Simulation summary

According to GGA-PBEsol, calcite (calcium carbonate) (at p = 10 GPa) has a wavenumber of the lowest-lying optical phonon at the Brillouin zone centre (negative if imaginary) of -57.57 cm^-1.